Computed values

formula	symmetry	functional	result
Rb3La2PuTe6	C2/m	r²SCAN+rVV10	valence band effective density of states N_v at room temperature 6.1e+19 cm^-3; splitting between the top valence band and the next same-spin band 0.00 eV; energy offset to the valence-band maximum of the other spin channel 0.43 eV
Fr2UCl6	P-3m1	r²SCAN+U	valence band effective density of states N_v at room temperature 3.8e+20 cm^-3; splitting between the top valence band and the next same-spin band 0.06 eV; energy offset to the valence-band maximum of the other spin channel 1.56 eV
C7H13EuN2O12	P-1	r²SCAN+rVV10	valence band effective density of states N_v at room temperature 3.6e+20 cm^-3; splitting between the top valence band and the next same-spin band 0.04 eV; energy offset to the valence-band maximum of the other spin channel 0.09 eV
EuBS3O12	C2/c	r²SCAN	valence band effective density of states N_v at room temperature 7.9e+20 cm^-3; splitting between the top valence band and the next same-spin band 0.00 eV; energy offset to the valence-band maximum of the other spin channel 0.08 eV
TlGdCu2F8	I422	r²SCAN	valence band effective density of states N_v at room temperature 2e+21 cm^-3; splitting between the top valence band and the next same-spin band 0.41 eV; energy offset to the valence-band maximum of the other spin channel 0.00 eV
NaBaFeAmO6	F-43m	r²SCAN+U	valence band effective density of states N_v at room temperature 8.5e+20 cm^-3; splitting between the top valence band and the next same-spin band 0.00 eV; energy offset to the valence-band maximum of the other spin channel 0.47 eV
NaLiMoF6	C2/c	r²SCAN+U	valence band effective density of states N_v at room temperature 1.7e+21 cm^-3; splitting between the top valence band and the next same-spin band 0.00 eV; energy offset to the valence-band maximum of the other spin channel 2.63 eV
Mn3(PO4)2	P2_1/c	r²SCAN+U	valence band effective density of states N_v at room temperature 6.5e+20 cm^-3; splitting between the top valence band and the next same-spin band 0.00 eV; energy offset to the valence-band maximum of the other spin channel 0.28 eV
CsMgPdCl6	C2	r²SCAN+rVV10	valence band effective density of states N_v at room temperature 3.7e+20 cm^-3; splitting between the top valence band and the next same-spin band 1.01 eV; energy offset to the valence-band maximum of the other spin channel 0.98 eV
AgMo3O6(PO4)2	P2_1/m	r²SCAN+U	valence band effective density of states N_v at room temperature 2.5e+20 cm^-3; splitting between the top valence band and the next same-spin band 0.00 eV; energy offset to the valence-band maximum of the other spin channel 0.51 eV
K2MnCr2Se6	C2/m	r²SCAN+rVV10	valence band effective density of states N_v at room temperature 8.3e+19 cm^-3; splitting between the top valence band and the next same-spin band 0.00 eV; energy offset to the valence-band maximum of the other spin channel 0.14 eV
Sc3TiO6	P-1	r²SCAN+U	valence band effective density of states N_v at room temperature 3.6e+20 cm^-3; splitting between the top valence band and the next same-spin band 0.22 eV
SrSn2F11	Cmmm	r²SCAN	valence band effective density of states N_v at room temperature 3e+20 cm^-3; splitting between the top valence band and the next same-spin band 0.00 eV; energy offset to the valence-band maximum of the other spin channel 0.00 eV
LiCu2PdCl6	P1	r²SCAN	valence band effective density of states N_v at room temperature 5.4e+20 cm^-3; splitting between the top valence band and the next same-spin band 0.10 eV; energy offset to the valence-band maximum of the other spin channel 0.30 eV
C7H11NNiO8	P-1	r²SCAN+U+rVV10	valence band effective density of states N_v at room temperature 6.5e+20 cm^-3; splitting between the top valence band and the next same-spin band 0.20 eV; energy offset to the valence-band maximum of the other spin channel 0.64 eV
LiPuO2	P2_1/c	r²SCAN	valence band effective density of states N_v at room temperature 1.8e+21 cm^-3; splitting between the top valence band and the next same-spin band 0.00 eV